KAgCl2 (P21/c) | r2SCAN+rVV10 | energy above the convex hull 16 meV/atom | energy of cohesion 3.14 eV per atom | density 3.54 g/cm^3
monoclinic zirconia, Se incorporated on the O sublattice (Se_O), site 4e at 0.43 0.17 0.66, in the growth that favours it most | r2SCAN with HSE06 band edges (remark: further charges may be stable) | midgap formation energy 3.06 eV